Simulation summary

Formula; Symmetry; Theory; Remark; Result
Ti3RhPt2; P4/mmm; r2SCAN; -; "stiffness coefficient c11 359 GPa; stiffness coefficient c12 97.4 GPa; stiffness coefficient c13 156 GPa; stiffness coefficient c33 336 GPa; stiffness coefficient c44 84.6 GPa; stiffness coefficient c66 45.5 GPa"
triclinic Mg4VN4; P-1; r2SCAN; -; "stiffness coefficient c45 22.8 GPa; stiffness coefficient c46 -4.6 GPa; stiffness coefficient c56 0.6 GPa"
orthorhombic BaCaZnP2; Cmc21; r2SCAN+rVV10; -; "stiffness coefficient c11 120 GPa; stiffness coefficient c12 41.4 GPa; stiffness coefficient c13 27.8 GPa; stiffness coefficient c22 103 GPa; stiffness coefficient c23 35.7 GPa; stiffness coefficient c33 70.5 GPa"
Ba2InRhO6; Fm-3m; r2SCAN; -; "stiffness coefficient c11 269 GPa; stiffness coefficient c12 94.7 GPa; stiffness coefficient c44 76.1 GPa"
monoclinic Co3Se4O10Cl2; C2/m; r2SCAN+U; -; "stiffness coefficient c44 28.6 GPa; stiffness coefficient c55 27.2 GPa; stiffness coefficient c66 21.3 GPa; stiffness coefficient c15 5.4 GPa; stiffness coefficient c25 6.3 GPa; stiffness coefficient c35 10.4 GPa"
triclinic Ba4YFe3O12; P-1; r2SCAN+U; -; "stiffness coefficient c11 191 GPa; stiffness coefficient c12 67.3 GPa; stiffness coefficient c13 65.7 GPa; stiffness coefficient c22 177 GPa; stiffness coefficient c23 67.6 GPa; stiffness coefficient c33 213 GPa"
monoclinic SrPt(SO4)2; C2/m; r2SCAN; elastically unstable; "stiffness coefficient c44 36.7 GPa; stiffness coefficient c55 15.7 GPa; stiffness coefficient c66 -11.9 GPa; stiffness coefficient c15 3.4 GPa; stiffness coefficient c25 -10.5 GPa; stiffness coefficient c35 -12.3 GPa"
MgGa4O7; C2/c; r2SCAN; -; "stiffness coefficient c11 179 GPa; stiffness coefficient c12 82.3 GPa; stiffness coefficient c13 80.7 GPa; stiffness coefficient c22 207 GPa; stiffness coefficient c23 110 GPa; stiffness coefficient c33 222 GPa"